DFT results

r2SCAN meta-GGA run on cubic HfCo₄Ga (F-43m) finished: magnetic moment per formula unit = 6.19 μB
DFT-LDA run on trigonal Fe₂Al (P-3m1) finished: magnetic moment per formula unit = 3.69 μB
r²SCAN+rVV10 run on orthorhombic KMn₂PSe (Cmcm) finished: magnetic moment per formula unit = 0.00 μB
optB88-vdW run on Mn3FeRu2Ni3Ga3 (Imm2) (remark: another spin order may be lower) finished: magnetic moment per formula unit = 12.06 μB
HSE06 hybrid DFT run on spinel CdFe₂O₄ (Fd-3m) (remark: in its own antiferromagnetic order) finished: magnetic moment per formula unit = 0.00 μB
r2SCAN meta-GGA run on monoclinic Ag₂Cu₃O₆ (C2/m) (remark: the magnetic order is undecided) finished: magnetic moment per formula unit = 0.9 μB
r²SCAN+rVV10 run on monoclinic Na₂Pb₃Cl₈ (C2/m) finished: magnetic moment per formula unit = 0.00 μB
DFT (PBEsol) run on tetragonal PdNi₈ (I4/mmm) finished: magnetic moment per formula unit = 5.55 μB
r2SCAN meta-GGA run on triclinic Na₆Cu₉(PO₄)₈ (P-1) finished: magnetic moment per formula unit = 1.00 μB
DFT (PBE) run on orthorhombic ZrNbTi₂O₈ (C222) (remark: another spin order may be lower) finished: magnetic moment per formula unit = 0.63 μB
DFT (PBEsol) run on orthorhombic Na₂ZnBr₄ (Pmn2₁) finished: magnetic moment per formula unit = 0.00 μB
r2SCAN meta-GGA run on orthorhombic Co₅AlB₄ (Pmmm) (remark: the magnetic order is undecided) finished: magnetic moment per formula unit = 0.00 μB